Simulation summary

Formula	Space group	System	Theory	Frequency below which heat is carried in 100 nm grains (50%) [cm-1]	Frequency below which heat is carried in 100 nm grains (90%) [cm-1]
Cu6MnTaSe8	F-43m	at 300 K	r2SCAN	37	61